First-principles data

HfZrMoPt in P4mm, no. 99 by r2SCAN -> field gradient's asymmetry (Hf) 0.00, field gradient Vzz (Zr) 2.84 ×10²¹ V/m², field gradient's asymmetry (Zr) 0.00